Simulation summary

Q: What does r2SCAN give for an YSn<sub>3</sub>/AlAs(001) stack?
A: The energy per unit interface area is 0.03 J/m^2.

Q: What does r2SCAN give for a Zr<sub>2</sub>Ga/4H-SiC(0001) stack?
A: The energy per unit interface area is 0.97 J/m^2.

Q: What does r2SCAN give for a NbO/In<sub>2</sub>AsP(110) stack?
A: The energy per unit interface area is -0.40 J/m^2.

Q: What does r2SCAN give for a TaNi<sub>3</sub>/3C-SiC(100) stack?
A: The energy per unit interface area is 1.88 J/m^2.